Calculated properties

Ca2MnO3 in Immm was studied in hybrid DFT (HSE06), where its computed energy gap equals 4.22 eV.

Na2Ag3Zn in R-3m was studied in DFT (r2SCAN), where its computed energy gap equals 0.00 eV.

BaPbTi2O6 in P3m1 was studied in r2SCANh, where its computed energy gap equals 3.37 eV.

Within hybrid DFT (HSE06), Ca2TeO5 in P21/c is found to have a computed energy gap of 4.53 eV.

Within hybrid DFT (HSE06), InCrSbO6 in P42nm is found to have a computed energy gap of 2.11 eV.

Within hybrid DFT (HSE06), KPmIn2I6 in R3 (remark: 4f levels left out) is found to have a computed energy gap of 3.03 eV.

Within vdW-DF, ScInSe3 in R3m is found to have a computed energy gap of 0.81 eV.

LaPd2Au3 in P6/mmm was studied in hybrid DFT (HSE06), where its computed energy gap equals 0.00 eV.

Within hybrid DFT (HSE06), RbKVSeS2 in C2/m is found to have a computed energy gap of 1.99 eV.

Sc2TiO5 in Cmcm was studied in hybrid DFT (HSE06), where its computed energy gap equals 4.92 eV.

When LiGaTe2 (chalcopyrite, I-42d) is measured, the band gap is 2.31 eV. LiGaTe2 in P3m1 was studied in DFT (PBEsol), where its computed energy gap equals 0.00 eV.

Within GW (G0W0 from PBE), TiGeO4 in I-4m2 (+2.4% (001) biaxial strain) is found to have a computed energy gap of 4.16 eV.

Na2MgSnSe4 in I-4 was studied in DFT (r2SCAN), where its computed energy gap equals 2.27 eV.

TiV2PdN in P4/mmm was studied in DFT (r2SCAN), where its computed energy gap equals 0.00 eV.

KFe4(PO4)3 in P21/c was studied in hybrid DFT (HSE06), where its computed energy gap equals 3.39 eV.

MgCd3S2Se2 in R3m (same cell size and shape as MgPb3S2Se2) was studied in hybrid DFT (HSE06), where its computed energy gap equals 1.42 eV.

ordered Ge0.25Si0.75O2 in P2/m was studied in PBE0@PBE, where its computed energy gap equals 6.67 eV.

Sr2NbN3 in C2/c (+1% biaxial strain in the (001) plane) was studied in hybrid DFT (HSE06), where its computed energy gap equals 3.45 eV.

Mg3PdAu5Zn3 in Imm2 (ε_[100] = +0.5%, uniaxial) was studied in HSEsol, where its computed energy gap equals 0.00 eV.

SbPTe in P4/nmm was studied in DFT (r2SCAN), where its computed energy gap equals 0.00 eV.

Within DFT (r2SCAN), DyPd2Ga in Pnma (remark: 4f levels left out) is found to have a computed energy gap of 0.00 eV.

Mg2Pt4Al3 in Cmce (treated as non-magnetic) was studied in DFT (r2SCAN), where its computed energy gap equals 0.00 eV.

Within hybrid DFT (HSE06), Ag2CuGaF6 in C2/m is found to have a computed energy gap of 2.77 eV.

Mn2Cl2BrI in R3m (ε_[0001] = +1%, uniaxial) was studied in GW (G0W0 from r2SCAN), where its computed energy gap equals 3.92 eV.